| crystal | space group | method | result |
|---|---|---|---|
| AuSe4S2Cl2 | P-1, No. 2 | r2SCAN+rVV10 | unit-cell volume (Z = 1) 230.8 Å³ |
| MgZn5 | P-6m2, No. 187 | PBEsol+D3 | conventional cell volume (Z = 1) 87.10 Å³ |
| AlBN2 | R3, No. 146 | MACE-MPA-0+D3(BJ) (machine-learned potential) | unit-cell volume (hexagonal axes, 36 atoms) 350.0 Å³; volume per atom 9.723 Å³ |
| W3Au | Pm-3n | r²SCAN | cell volume V (8 atoms) 128.2 Å³ |
| Ge2STe | Pm, No. 6 | LDA | volume of the unit cell 94.38 Å³; number of formula units Z 1 |
| Pt4NbV3 | I4/mmm, No. 139 | GGA-PBEsol | cell volume V (16 atoms) 229.2 Å³ |
| Na3Bi2UTe6 | C2/m, No. 12 | r2SCAN+rVV10 | unit-cell volume 782.4 Å³; number of atoms in the cell 24 |
| TaW4Mo | Cmm2, No. 35 | r²SCAN | cell volume V (Z = 2) 193.7 Å³ |
| HgIn4P4Se | R3m, No. 160 | GAM | unit cell volume (hexagonal axes) 820.4 Å³; number of formula units Z 3 |
| Rb4OCl2 | I4/mmm, No. 139 | GGA-PBEsol | conventional cell volume (14 atoms) 472.3 Å³ |
| ZnCd3S4 | P-43m, No. 215 | Stillinger-Weber (force field) | unit cell volume 188.3 Å³; number of formula units Z 1 |
| ZrPtNi2Pd2 | Imm2, No. 44 | GGA-PBEsol | unit cell volume (Z = 2) 170.3 Å³ |
| PbSnCSe | P3m1, No. 156 | LDA | unit cell volume 95.11 Å³; number of atoms in the cell 4 |
| Mg8PtGe2 | C2/m | r²SCAN | volume of the conventional unit cell (Z = 2) 431.4 Å³ |
| Rb5O2F | Cmcm, No. 63 | r²SCAN | unit cell volume (Z = 4) 1020 Å³ |
| Cr2Fe | Cmcm, No. 63 | GGA-PBEsol | conventional cell volume (Z = 4) 132.0 Å³; volume per atom 11.00 Å³ |
| Tl2SrO4 | Pnma | r²SCAN | conventional cell volume (Z = 4) 406.6 Å³; volume per atom 14.52 Å³ |
| Mg3Hf3Zr | P63/m, No. 176 | PET-MAD-S 1.6 (machine-learned potential) | conventional cell volume (14 atoms) 309.3 Å³; volume per atom 22.09 Å³ |
| Hf3VN4 | P-6m2, No. 187 | HSE | unit cell volume (8 atoms) 86.52 Å³ |
| NaAlS2 | I-42d, No. 122 | r²SCAN | cell volume V (16 atoms) 360.3 Å³ |
| La4RuZn3 | I4/mmm, No. 139 | r²SCAN | cell volume (Z = 2) 404.8 Å³ |
| InAl3Sb4 | Pmm2, No. 25 | PET-OMAD-S (machine-learned potential) | unit-cell volume (8 atoms) 242.8 Å³ |
| Al3P2As | P3m1 | MACE-MPA-0 (machine-learned potential) | conventional cell volume 129.0 Å³; number of formula units Z 1; volume per atom 21.50 Å³ |
| BaAl2TiO6 | P4/mmm, No. 123 | MACE-MPA-0+D3(BJ) (machine-learned potential) | conventional cell volume 104.2 Å³; number of atoms in the cell 10 |